Calculated properties

We ran r²SCAN+rVV10 on Ti3MnSe6 in R-3, rhombohedral and found that its net magnetic moment μ is 0.3 μB per atom.
When MnCs2F5 in P4/mmm, tetragonal is calculated with r²SCAN+U, the net magnetic moment μ is 0.0 μB per atom.
When UCaSi4 in I-4m2, tetragonal (superlattice with 1/1 periodicity) is calculated with optB86b-vdW, the net magnetic moment μ is 0.3 μB per atom.
When MgFe2Br8 in C2/m is calculated with r²SCAN+U+rVV10, the net magnetic moment μ is 0.0 μB per atom.
We ran HSE12s on MgV2P2O10 in C2/m and found that its net magnetic moment μ is 0.1 μB per atom.
We ran r2SCAN on Gd2Na2Cs4H3F9 in Pm-3m, cubic (remark: the magnetic order is undecided) and found that its net magnetic moment μ is 0.7 μB per atom.
We ran r2SCAN on HgCu2GeSeS3 in Cm, monoclinic and found that its net magnetic moment μ is 0.0 μB per atom.
We ran r2SCAN on RhSc7Cl12 in R-3, rhombohedral and found that its net magnetic moment μ is 0.0 μB per atom.